Simulation summary

formula & symmetry & functional & result \\
\hline
PtPdBa & Imma & r²SCAN & Ba 5d PDOS at E$_{F}$ (states/eV/Ba atom) 0.17; Pd 4d PDOS at E$_{F}$ (states/eV/Pd atom) 0.12; Pt 5d PDOS at E$_{F}$ (states/eV/Pt atom) 0.20 \\
Sn$_{4}$Cu$_{2}$NbTi & P4mm & r²SCAN & Ti 3d PDOS at E$_{F}$ (states/eV/Ti atom) 0.93; Nb 4d PDOS at E$_{F}$ (states/eV/Nb atom) 0.75; Cu 3d PDOS at E$_{F}$ (states/eV/Cu atom) 0.056; Sn 5s PDOS at E$_{F}$ (states/eV/Sn atom) 0.008; Sn 5p PDOS at E$_{F}$ (states/eV/Sn atom) 0.11 \\
PaRu2Au & P4/mmm & r²SCAN & Pa 6d PDOS at E$_{F}$ (states/eV/Pa atom) 0.23; Pa 5f PDOS at E$_{F}$ (states/eV/Pa atom) 0.30; Ru 4d PDOS at E$_{F}$ (states/eV/Ru atom) 0.95; Au 5d PDOS at E$_{F}$ (states/eV/Au atom) 0.25 \\
Co$_{23}$Zr$_{6}$ & Fm-3m & r²SCAN & Zr 4d PDOS at E$_{F}$ (states/eV/Zr atom) 0.62; Co 3d PDOS at E$_{F}$ (states/eV/Co atom) 0.58 \\
Ti$_{3}$BO & Cmcm & r²SCAN & Ti 3d PDOS at E$_{F}$ (states/eV/Ti atom) 0.90; B 2p PDOS at E$_{F}$ (states/eV/B atom) 0.15; O 2p PDOS at E$_{F}$ (states/eV/O atom) 0.047 \\
SnCa$_{8}$Ge$_{2}$ & C2/m & r²SCAN & Ca 3d PDOS at E$_{F}$ (states/eV/Ca atom) 0.41; Sn 5s PDOS at E$_{F}$ (states/eV/Sn atom) 0.019; Sn 5p PDOS at E$_{F}$ (states/eV/Sn atom) 0.19; Ge 4s PDOS at E$_{F}$ (states/eV/Ge atom) 0.013; Ge 4p PDOS at E$_{F}$ (states/eV/Ge atom) 0.11 \\
ZnY$_{4}$Se$_{3}$ & I4/mmm & r²SCAN & Y 4d PDOS at E$_{F}$ (states/eV/Y atom) 0.49; Zn 3d PDOS at E$_{F}$ (states/eV/Zn atom) 0.008; Se 4p PDOS at E$_{F}$ (states/eV/Se atom) 0.053 \\
Pt$_{2}$RhCoLa$_{6}$ & R3 & r²SCAN & La 5d PDOS at E$_{F}$ (states/eV/La atom) 0.83; La 4f PDOS at E$_{F}$ (states/eV/La atom) 0.091; Co 3d PDOS at E$_{F}$ (states/eV/Co atom) 0.42; Rh 4d PDOS at E$_{F}$ (states/eV/Rh atom) 0.18; Pt 5d PDOS at E$_{F}$ (states/eV/Pt atom) 0.11 \\
Ga$_{4}$Ag$_{6}$Mg & P-6m2 & r²SCAN & Ag 4d PDOS at E$_{F}$ (states/eV/Ag atom) 0.063; Ga 4s PDOS at E$_{F}$ (states/eV/Ga atom) 0.087; Ga 4p PDOS at E$_{F}$ (states/eV/Ga atom) 0.47 \\
Rh$_{6}$Ti$_{5}$Mg & Immm & r²SCAN & Ti 3d PDOS at E$_{F}$ (states/eV/Ti atom) 1.26; Rh 4d PDOS at E$_{F}$ (states/eV/Rh atom) 0.71 \\
Zr$_{13}$Sc$_{3}$ & Amm2 & r²SCAN & Sc 3d PDOS at E$_{F}$ (states/eV/Sc atom) 0.55; Zr 4d PDOS at E$_{F}$ (states/eV/Zr atom) 0.66 \\
ZnMg$_{2}$Ca & P4/nmm & r²SCAN & Ca 3d PDOS at E$_{F}$ (states/eV/Ca atom) 0.57; Zn 3d PDOS at E$_{F}$ (states/eV/Zn atom) 0.004 \\
Ba2SrAl2Ge2 & Immm & r²SCAN & Ba 5d PDOS at E$_{F}$ (states/eV/Ba atom) 0.45; Sr 4d PDOS at E$_{F}$ (states/eV/Sr atom) 0.46; Al 3p PDOS at E$_{F}$ (states/eV/Al atom) 0.21; Ge 4s PDOS at E$_{F}$ (states/eV/Ge atom) 0.005; Ge 4p PDOS at E$_{F}$ (states/eV/Ge atom) 0.11 \\
Bi$_{3}$AgPt$_{4}$Ba$_{2}$ & P-4m2 & r2SCAN+rVV10 & Ba 5d PDOS at E$_{F}$ (states/eV/Ba atom) 0.43; Pt 5d PDOS at E$_{F}$ (states/eV/Pt atom) 0.34; Ag 4d PDOS at E$_{F}$ (states/eV/Ag atom) 0.053; Bi 6s PDOS at E$_{F}$ (states/eV/Bi atom) 0.045; Bi 6p PDOS at E$_{F}$ (states/eV/Bi atom) 0.48 \\
AuPd$_{4}$B & C2/c & r²SCAN & Pd 4d PDOS at E$_{F}$ (states/eV/Pd atom) 0.23; Au 5d PDOS at E$_{F}$ (states/eV/Au atom) 0.11; B 2p PDOS at E$_{F}$ (states/eV/B atom) 0.17 \\
TaBa$_{4}$P$_{4}$ & P4$_{2}$/nmc & r2SCAN+rVV10 & Ba 5d PDOS at E$_{F}$ (states/eV/Ba atom) 0.41; Ta 5d PDOS at E$_{F}$ (states/eV/Ta atom) 0.30; P 3p PDOS at E$_{F}$ (states/eV/P atom) 0.049 \\
Ga$_{2}$Mo & Cmcm & r²SCAN & Mo 4d PDOS at E$_{F}$ (states/eV/Mo atom) 0.75; Ga 4s PDOS at E$_{F}$ (states/eV/Ga atom) 0.001; Ga 4p PDOS at E$_{F}$ (states/eV/Ga atom) 0.039 \\
Rh$_{3}$Ni$_{2}$V$_{4}$ & C2/m & r²SCAN & V 3d PDOS at E$_{F}$ (states/eV/V atom) 1.18; Ni 3d PDOS at E$_{F}$ (states/eV/Ni atom) 0.54; Rh 4d PDOS at E$_{F}$ (states/eV/Rh atom) 0.49 \\
GaCo$_{2}$Ho$_{6}$ & Immm & r²SCAN & Ho 5d PDOS at E$_{F}$ (states/eV/Ho atom) 0.57; Co 3d PDOS at E$_{F}$ (states/eV/Co atom) 0.71; Ga 4s PDOS at E$_{F}$ (states/eV/Ga atom) 0.026; Ga 4p PDOS at E$_{F}$ (states/eV/Ga atom) 0.26 \\
RhRuTiSb & I-4m2 & r²SCAN & Ti 3d PDOS at E$_{F}$ (states/eV/Ti atom) 0.29; Ru 4d PDOS at E$_{F}$ (states/eV/Ru atom) 0.16; Rh 4d PDOS at E$_{F}$ (states/eV/Rh atom) 0.17; Sb 5s PDOS at E$_{F}$ (states/eV/Sb atom) 0.003; Sb 5p PDOS at E$_{F}$ (states/eV/Sb atom) 0.095 \\
Sn$_{7}$Ca & Fm-3m & r²SCAN & Ca 3d PDOS at E$_{F}$ (states/eV/Ca atom) 0.26; Sn 5s PDOS at E$_{F}$ (states/eV/Sn atom) 0.052; Sn 5p PDOS at E$_{F}$ (states/eV/Sn atom) 0.31 \\
CoVNb & Imma & r²SCAN & Nb 4d PDOS at E$_{F}$ (states/eV/Nb atom) 1.00; V 3d PDOS at E$_{F}$ (states/eV/V atom) 0.94; Co 3d PDOS at E$_{F}$ (states/eV/Co atom) 0.71 \\
SnNi$_{2}$P & Pnma & r²SCAN & Ni 3d PDOS at E$_{F}$ (states/eV/Ni atom) 0.31; Sn 5s PDOS at E$_{F}$ (states/eV/Sn atom) 0.039; Sn 5p PDOS at E$_{F}$ (states/eV/Sn atom) 0.21; P 3p PDOS at E$_{F}$ (states/eV/P atom) 0.23 \\
MgMn3Pd12 & P4/mmm & r²SCAN & Mn 3d PDOS at E$_{F}$ (states/eV/Mn atom) 0.22; Pd 4d PDOS at E$_{F}$ (states/eV/Pd atom) 0.89 \\
Zr3Fe3GaGe2 & P-62m & r²SCAN & Zr 4d PDOS at E$_{F}$ (states/eV/Zr atom) 0.70; Fe 3d PDOS at E$_{F}$ (states/eV/Fe atom) 1.11; Ga 4s PDOS at E$_{F}$ (states/eV/Ga atom) 0.013; Ga 4p PDOS at E$_{F}$ (states/eV/Ga atom) 0.24; Ge 4s PDOS at E$_{F}$ (states/eV/Ge atom) 0.005; Ge 4p PDOS at E$_{F}$ (states/eV/Ge atom) 0.13 \\
TaW4Mo3 & Pmmm & r²SCAN & Ta 5d PDOS at E$_{F}$ (states/eV/Ta atom) 0.29; W 5d PDOS at E$_{F}$ (states/eV/W atom) 0.31; Mo 4d PDOS at E$_{F}$ (states/eV/Mo atom) 0.34 \\
CuSi$_{2}$P$_{3}$ & Imm2 & r²SCAN & Cu 3d PDOS at E$_{F}$ (states/eV/Cu atom) 0.038; Si 3p PDOS at E$_{F}$ (states/eV/Si atom) 0.027; P 3p PDOS at E$_{F}$ (states/eV/P atom) 0.048 \\
TiAs$_{2}$ & I4/mcm & r²SCAN & Ti 3d PDOS at E$_{F}$ (states/eV/Ti atom) 0.41; As 4s PDOS at E$_{F}$ (states/eV/As atom) 0.005; As 4p PDOS at E$_{F}$ (states/eV/As atom) 0.11 \\
Ti2VRh5 & Pbam & r²SCAN & Ti 3d PDOS at E$_{F}$ (states/eV/Ti atom) 0.34; V 3d PDOS at E$_{F}$ (states/eV/V atom) 1.15; Rh 4d PDOS at E$_{F}$ (states/eV/Rh atom) 0.39 \\
Pd$_{8}$Ge$_{2}$P & C2/m & r²SCAN & Pd 4d PDOS at E$_{F}$ (states/eV/Pd atom) 0.23; Ge 4s PDOS at E$_{F}$ (states/eV/Ge atom) 0.063; Ge 4p PDOS at E$_{F}$ (states/eV/Ge atom) 0.36; P 3p PDOS at E$_{F}$ (states/eV/P atom) 0.30 \\
CuPd$_{6}$Pa & P4/mmm & r²SCAN & Pa 6d PDOS at E$_{F}$ (states/eV/Pa atom) 0.37; Pa 5f PDOS at E$_{F}$ (states/eV/Pa atom) 0.24; Pd 4d PDOS at E$_{F}$ (states/eV/Pd atom) 0.097; Cu 3d PDOS at E$_{F}$ (states/eV/Cu atom) 0.24 \\
SnRh$_{4}$Sr$_{2}$Sb$_{3}$ & P-4m2 & r²SCAN & Sr 4d PDOS at E$_{F}$ (states/eV/Sr atom) 0.43; Rh 4d PDOS at E$_{F}$ (states/eV/Rh atom) 0.63; Sn 5s PDOS at E$_{F}$ (states/eV/Sn atom) 0.038; Sn 5p PDOS at E$_{F}$ (states/eV/Sn atom) 0.41; Sb 5s PDOS at E$_{F}$ (states/eV/Sb atom) 0.034; Sb 5p PDOS at E$_{F}$ (states/eV/Sb atom) 0.41 \\